## CH4N2S in Pmc2_1
HSE06+D3 results
conventional cell volume: 349.3 Å³
number of atoms in the cell: 32

## MoWPt4Ni3 in Cm
MACE-MPA-0 (machine-learned potential) results
unit cell volume (18 atoms): 252.9 Å³